When rhombohedral Li4ScMgBi3 (space group R3m) is calculated with r²SCAN+rVV10, the formation energy from the elements is -0.61 eV atom⁻¹.

We ran r2SCAN meta-GGA on tetragonal Li2V8Au3H7 (space group I-4m2) and found that its formation energy from the elements is -0.20 eV atom⁻¹.